## dioptase (CuSiO3·H2O)
vdW-DF-cx results
remark: in its own antiferromagnetic order
magnetic moment per formula unit: 0.00 μB

## F7RbSb2 in No. 12
r2SCAN results
magnetic moment per formula unit: 0.00 μB

## O12Sc4Zr3 in No. 146
PBE results
magnetic moment per formula unit: 0.00 μB

## InNSr3 in No. 221
r2SCAN results
magnetic moment per formula unit: 0.00 μB